Within r2SCAN, intermetallic Zr$_{3}$Os (P4/mmm) is found to have a total spin moment of 0.00 μB per formula unit.
Within r2SCAN, Li$_{2}$PtP (lithium platinum phosphide) (R$\bar{3}$m) is found to have a total spin moment of 0.00 μB per formula unit.